Computed values

Task: estimate the revTPSS result for α-beryllium oxide.
Answer: volume of the conventional unit cell 27.84 Å³, number of atoms in the cell 4 and volume per atom 6.960 Å³

Q: What does rVV10 give for GeGa$_2$Te$_4$ [#160]?
A: The volume of the conventional unit cell (hexagonal axes) is 599.1 Å³ and the number of formula units Z is 3.